First-principles data

compound, space group, case, functional, remark, result, experiment
Mo4InGeC2, P-6m2, -, DFT (LDA), -, volume 13.5 A^3/atom, -
wurtzite cadmium telluride, -, -, r2SCAN+rVV10, -, stiffness matrix element C11 60.5 GPa; stiffness matrix element C12 35.9 GPa; stiffness matrix element C13 29.1 GPa; stiffness matrix element C33 71.7 GPa; stiffness matrix element C44 11.0 GPa, -
CuAlO(AsO4), "P21/c, #14", "(10-2) facet, terminated by O over O", DFT (r2SCAN), -, Δz of surface O (positive away from the slab center) 0.24 Å, -
Sb7As, "Fmm2, #42", -, HLE17, doubtful, DOS within ~0.4 eV of EF 0.146 states/eV per atom, -
CoIn2TiO6, "R3, #146", "+2.25% (0001) biaxial strain, out-of-plane dimension fixed", DFT-PBEsol, doubtful: the gap is so narrow that the bands may be inverted, direction-averaged hole mass mh (harmonic mean) 4.591 mₑ, -
MgAg2SnS4, "I-42m, #121", -, DFT (r2SCAN), -, lowest Γ-point phonon frequency excluding acoustic modes (imaginary reported as negative) 47.14 cm^-1; mean phonon thermal conductivity κph at a temperature of 300 K 1.085 W m⁻¹ K⁻¹; κph ∥ c at 300 K 0.806 W m⁻¹ K⁻¹, -
NpSbSe4, "C2/m, #12", -, r2SCAN+rVV10, -, calculated band gap including spin-orbit coupling 0.00 eV, -
cubic double perovskite strontium zinc tungstate, -, -, r2SCAN shifted to the HSE06 gap, -, static refractive index n(0) 2.08; high-frequency dielectric constant ε∞ 4.34; refractive index at 589 nm 2.14; Abbe coefficient 27; absorption threshold for vertical transitions at α = 1 μm⁻¹ 4.62 eV; calculated excess of the optical onset over the energy gap 0.12 eV, -
In2N, "P63mc, #186", -, DFT (r2SCAN), -, DOS within ~0.4 eV of EF 0.230 states/eV per atom, -
TiIrRhPt, "Pmmm, #47", +3% axial strain along [100] at fixed cross-section, DFT (r2SCAN), without LO-TO splitting, top zone-centre optical mode 208 cm^-1, -
Cs2KErF6, I4/m, -, DFT (r2SCAN), -, volume 20.7 A^3/atom, -
MgAl10O16, "R3m, #160", -, DFT (r2SCAN), -, no 1.723; n (E ∥ c) 1.711, "MgAl10O16 (spinel, Fd-3m): refractive index 1.729 (at 589 nm, synthetic), refractive index 1.729 (at 589 nm, synthetic, MgO.5Al2O3)"